First-principles data

formula, space group, case, measured, method, remark, result
Ba2SrTeO6, R-3, missing Ba atom, -, r²SCAN with HSE06 band edges, further charges may be stable, ZPL energy for electron capture by the -1 charge state 3.91 eV; E_rel (e⁻ capture at q = -1) 1.41 eV; average phonon energy ⟨ħω⟩ for electron trapping at a defect of charge -1 52 meV; Huang–Rhys factor (lower bound) for electron capture in the -1 charge state 27.3; classical ΔEb for nonradiative electron capture at charge -1 1.10 eV; peak emission energy Eem for electron capture at charge -1 (if radiative) 2.50 eV
CsKAuP, P2_1/m, -, -, HSE06, -, calculated minimum direct band gap 1.36 eV; calculated band gap with SOC 1.29 eV; calculated direct band gap with SOC 1.29 eV
Ba5P4, Cmce, -, -, r²SCAN, -, direction-averaged hole mass mh (harmonic mean) 0.737 m_e
Zr (zirconium), P6_3/mmc, "(10-10)-oriented surface, top layer Zr, then 2 Zr", "Zr (α (hcp), P63/mmc): mean surface energy 1.9 J/m²", r²SCAN, -, γ_surf 1.72 J/m^2